Calculated properties

Calculations on SrCaNiF6 (P-31c, #163) with r2SCAN+U yield a μ_0M_s of 0.17 T. With r2SCAN, we obtain for Y2AmF8 (C2/m, #12) an energy above the hull (EAH) of 13 meV per atom, a cohesive energy per atom of 5.88 eV atom⁻¹, a volumetric mass density of 6.44 g/cm^3 and a ΔE_f with SOC of -4.254 eV atom⁻¹. With r2SCAN, we obtain for HfV4Mo (F-43m) a density of states at the Fermi energy of 1.67 per eV per atom. Calculations on N_i in Sr3Ga3SbSi2O14 (P321, #150) with the study of a defect (r2SCAN, against HSE06's band edges) yield a defect formation energy E_f (E_F at midgap, most favorable chemical potentials) of 4.87 eV and an interstitial formation energy at mid-gap (elemental reference) of 3.84 eV. With r2SCAN+U+rVV10, we obtain for RbCoScCl6 (C2, #5) a b-axis hole effective mass of 4.3 mₑ, a m_h* (∥ a) of 6.3 mₑ and a hole mass parallel to the c-axis of 38 mₑ. Calculations on CaYPt4Si4 (P4mm, #99) with r2SCAN yield a Ca-3d N(E_F) per eV per Ca atom of 0.39, an Y-4d N(E_F) per eV per Y atom of 0.55, a Pt-5d N(E_F) per eV per Pt atom of 0.31 and a Si-3p N(E_F) per eV per Si atom of 0.36. With r2SCAN, we obtain for Y3Cu4As4O2 (I4/mmm, #139) a volume-normalised absorption cross-section of a small spherical particle in water over 400–700 nm of 13 μm²/μm³ and a volume-normalised absorption cross-section of a small spherical particle in water over 700–1350 nm of 9.6 μm²/μm³. Calculations on Tm6Cu16Al7 (Fm-3m) with r2SCAN yield an unscreened free-electron (Drude) plasma energy of 2.45 eV, a ħω of the lowest plasmon of 14.96 eV, a quasi-static Q_LSPR (−ε_1/ε_2) at 633 nm of 0.61, a solar-weighted absorptance of an optically thick sample of 34 %, a fraction of daylight transmitted by a 10-nm-thick film of 31 % and a mean imaginary part of the interband dielectric function from 800 to 2500 nm of 60. With DD-r2SCANH, we obtain for Li2PdTeO6 (R3) a calculated largest gap near E_F of 4.317 eV and a calculated occupied-unoccupied gap of 4.317 eV. Calculations on Tl2AgNp3O12 (R-3m, #166) with r2SCAN yield a DOS effective mass m_d* of the conduction band of 18 mₑ, an effective density of states in the conduction band at 300 K of 2e+21 per cm³, a CB1–CB2 separation of 0.01 eV, an effective mass of a hole (m*_h) of 3.6 mₑ, a valence band DOS mass of 4.8 mₑ and a N_v at 300 K of 2.7e+20 per cm³. Calculations on TaMo7 (Immm) with the bands' velocities (r2SCAN, with PBEsol's spin-orbit correction) yield a Drude plasma energy at the r2SCAN level, with any correction for the spin-orbit interaction of 6.99 eV. Calculations on melt-quenched amorphous Si19.2Al10.3P4.8O65.8 with r2SCAN+rVV10 (remark: a learned potential made the glass) yield an isochoric specific heat capacity from harmonic phonons at 500 K of 0.975 J/(g K) and an isochoric specific heat capacity from harmonic phonons at 600 K of 1.04 J/(g K).